First-principles data

Compound & Symmetry & Case & measured & Functional & Result \\
\hline
iron iridium silicide Fe₂IrSi & #71 & - & - & r²SCAN & average Bader volume of Fe 10.5 Å³; average Bader volume of Ir 18.1 Å³; average Bader volume of Si 10.3 Å³ \\
C₄H₁₂N₁₂Na₂O₆ & #12 & p-type transport & - & HSE06+SOC & 900 K Seebeck coefficient when doped to 1e+18 carriers per cubic centimeter 770 μV/K; 900 K Seebeck coefficient when doped to 1e+19 carriers per cubic centimeter 571 μV/K; 900 K Seebeck coefficient when doped to 1e+20 carriers per cubic centimeter 373 μV/K; 900 K Seebeck coefficient when doped to 1e+21 carriers per cubic centimeter 172 μV/K \\
yttrium oxide Y₂O₃ & #167 & - & - & r²SCAN & vib. free energy (50 K) 58 meV per atom; vib. free energy (100 K) 56 meV per atom; vib. free energy (200 K) 47 meV per atom; vib. free energy (298 K) 30 meV per atom; vib. free energy (600 K) -62 meV per atom; vib. free energy (1000 K) -239 meV per atom \\
tetragonal Cs₂HgO₂ (001)/rhombohedral NaRhO₂ (101̄4) stack & - & - & - & r2SCAN+rVV10 with HSE06 band edges & barrier height for holes going from Cs₂HgO₂ to NaRhO₂ -1.27 eV; barrier height for electrons going from NaRhO₂ to Cs₂HgO₂ -1.11 eV \\
MgSbS₂I & #12 & - & - & r2SCAN+rVV10 & heat of formation -0.88 eV/atom \\
magnesium cadmium zinc sulfide Mg₂CdZnS₄ & #121 & (101) surface, terminated by half a plane of S, with Cd beneath and, on the other side, terminated by half a plane of S, with Mg beneath & - & r²SCAN & surface energy γ̄ (mean of top and bottom surfaces) 0.77 J m⁻²; occupied surface-state energy relative to the VBM 0.23 eV; mean direction-averaged surface stress (tensile positive) 0.2 N/m \\
SrMg₃Au₂ intermetallic & #191 & - & - & r²SCAN & width of the hyperbolic region 0.00 eV; mean ε2 over 800–2500 nm (interband only, no Drude term) 51 \\
ilmenite-type MnTiO₃ & - & - & formation enthalpy = -1355.6 kJ/mol (298 K) & r2SCAN+U & heat of formation -2.84 eV/atom \\
C24H24N6O8S2Zn & P-1 & - & - & r2SCAN+rVV10 & bulk/shear modulus ratio 2.31; longitudinal acoustic velocity 4.96 km/s; shear-wave speed cs 2.60 km/s; mean sound velocity vm 2.90 km/s; characteristic Debye temperature Θ 416 K; minimum phonon thermal conductivity 1.3 W/(m·K) \\
InZrSeS & R3m & - & - & r²SCAN & absorption cross section per particle volume (C_abs/V) for a small sphere immersed in water, 400 to 700 nm 15 μm²/μm³; absorption cross section per particle volume (C_abs/V) for a small sphere immersed in water, 700 to 1350 nm 13 μm²/μm³ \\
barium calcium germanide BaCa₄Ge₃ & #123 & - & - & r²SCAN & cell volume per atom 30.7 A^3/atom \\
Rb₂Ba₆Sb₅HO & #140 & - & - & r2SCAN+rVV10 & cell volume per atom 36.4 A^3/atom \\
barium plutonium sulfide Ba₂PuS₆ & #137 & - & - & HSE06 & calculated band gap 1.54 eV \\
MgAl2S4 & Fd-3m & - & - & r²SCAN & mean net atomic charge of Mg from Bader analysis 1.68 e; mean net atomic charge of Al from Bader analysis 2.37 e; mean net atomic charge of S from Bader analysis -1.60 e \\
Ba3MoO6 & C2/m & holes & - & HSE06+SOC & (PF/τ)_max (300 K, abs(S) ≥ 100 μV/K) 5.6 ×10¹⁰ W/(m K² s) \\
double perovskite Sr₂CrSbO₆ & #12 & - & - & r2SCAN+U & elastic tensor component C46 11.8 GPa \\
Al₀.₈₁₂₅Ga₀.₁₈₇₅As/Al₀.₁₈₇₅Ga₀.₈₁₂₅As₀.₇₅P₀.₂₅ heterojunction, coherently strained to (001)-oriented GaAs & - & - & - & HSE06+SOC & barrier height for electrons going from Al₀.₈₁₂₅Ga₀.₁₈₇₅As to Al₀.₁₈₇₅Ga₀.₈₁₂₅As₀.₇₅P₀.₂₅ 0.0571 eV; barrier height for holes going from Al₀.₈₁₂₅Ga₀.₁₈₇₅As to Al₀.₁₈₇₅Ga₀.₈₁₂₅As₀.₇₅P₀.₂₅ -0.293 eV; calculated Eg(Al₀.₈₁₂₅Ga₀.₁₈₇₅As) 1.97 eV; calculated Eg(Al₀.₁₈₇₅Ga₀.₈₁₂₅As₀.₇₅P₀.₂₅) 1.73 eV \\
K₂NbO₂F₃ & #62 & - & - & r²SCAN & mean net atomic charge of K from Bader analysis 0.90 e; mean net atomic charge of Nb from Bader analysis 2.91 e; mean net atomic charge of O from Bader analysis -1.16 e; mean net atomic charge of F from Bader analysis -0.79 e \\
scandium hafnium zirconium phosphide ScHf₂ZrP₄ & #10 & - & - & r²SCAN & interband imaginary permittivity ε″ at 3 eV 10; interband imaginary permittivity ε″ at 5 eV 9.9 \\
Be₂(BO₃)Br & #167 & - & - & r²SCAN & B 2p PDOS per atom integrated over occupied states 1.0; barycentre of the filled part of the B 2p band referenced to the valence band edge Ev -6.35 eV; O 2p PDOS per atom integrated over occupied states 5.0; barycentre of the filled part of the O 2p band referenced to the valence band edge Ev -5.10 eV; Br 4p PDOS per atom integrated over occupied states 5.4; barycentre of the filled part of the Br 4p band referenced to the valence band edge Ev -0.88 eV \\
Ba₂PdPt₄Ga₃ intermetallic & #115 & - & - & r²SCAN & ρλ along the worst axis 51.4 ×10⁻¹⁶ Ω m² \\
BaMn₂Si₂O₇ & #15 & - & - & r2SCAN+U & elastic tensor component C46 -1.0 GPa \\
Th(SO₄)(OH)₂ & #62 & - & - & HSE06 & ε_inf 2.72; n 1.65; Δn 0.026; sub-bandgap reflectance 0.060; electronic dipole polarizability 11.0 Å³ per formula unit \\
magnesium palladium copper silicide MgPdCuSi & #216 & - & - & r²SCAN & L* 71; color coordinate a* -7; CIELAB b* -7; colour coordinate C* (CIELAB) 10 \\